DFT results

- SrPdTe (F-43m): MS1 cell volume (Z = 4) 324.6 Å³, volume per atom 27.05 Å³
- trigonal TaMoSi3C5 (P3m1): r2SCAN meta-GGA cell volume 115.9 Å³, number of atoms in the cell 10, volume per atom 11.59 Å³
- Sc6NiSbTe (P-6): DFT (PBE) cell volume 197.5 Å³, number of formula units Z 1
- Y4P3Sb (Cmmm): r2SCAN meta-GGA cell volume (16 atoms) 393.6 Å³